Computed values

r2SCAN+U predicts that ZnCrAsO6 (space group P42nm) has a shear modulus of 92.6 GPa, a Young's modulus of 242 GPa, a Poisson ratio of 0.31, a density of 5.56 g/cm³, a hydrostatic bulk modulus of 209 GPa and a universal anisotropy index of 0.87.